Calculated properties

| Compound | Space group | Method | Activation energy for interstitial hydrogen hopping [eV] |
|---|---|---|---|
| LiSr3NbO6 | R-3c | r2SCAN (on a learned potential's structures, which DFT didn't relax again where its forces were small, with any size correction from that potential's own relaxations) | 0.52 |